Calculated properties

Crystal; Symmetry; Theory; Remark; Electron effective mass [m₀]
ordered GaP0.8Sb0.2; Imm2, no. 44; GLLB-SC; doubtful; 0.20